rhombohedral MgSnS₃O₁₂ (R3c) by DFT (r2SCAN) => hull distance 0.0 meV/atom, energy of cohesion 4.53 eV per atom, ρ_calc 3.03 g/cc, formation energy with SOC -1.709 eV per atom; vs experiment: MgSnS3O12 (rhombohedral): density 3.2 g/cm³
rhombohedral AuK₂Cs₃As₂ (R3̄m), (112̄0) surface plane, d_slab = 11.9 Å by N12 (remark: doubtful: it includes the strain energy of another functional's geometry) => surface energy per unit area 0.23 J m⁻²
orthorhombic AuFeSe₂ (Ibam) by r2SCAN+rVV10 => net magnetization 0.00 μB/atom
monoclinic HgC₂NH₈Br₃ (P2₁/m) by r2SCAN+rVV10 => electron effective mass 1.00 m₀
Mn2P2S7 (C2) by DFT (r2SCAN) => average Mn vibrational frequency ω_av 151 cm⁻¹, average P vibrational frequency ω_av 397 cm⁻¹, average S vibrational frequency ω_av 245 cm⁻¹
cubic SnPt₄La (F4̄3m) by DFT (r2SCAN) => unscreened free-carrier plasma energy ħω_p 3.36 eV, first (lowest) plasmon energy 12.76 eV, solar absorptance at zero transmittance 42 %, T_lum (film thickness 10 nm) 15 %, average interband ε₂ between 800 and 2500 nm 43
TiNb14Sn (P4/mmm) by DFT (r2SCAN) => Drude plasma frequency 4.96 eV, v_F,rms 3.83 ×10⁵ m/s, interconnect figure of merit ρλ 8.19 ×10⁻¹⁶ Ω m², smallest principal plasma frequency 4.94 eV, largest intraband plasma frequency 5.01 eV, resistivity scaling figure of merit ρλ for the best axis 8.04 ×10⁻¹⁶ Ω m²
SnCoGe (F-43m) by revTPSS => formation energy per atom -0.12 eV per atom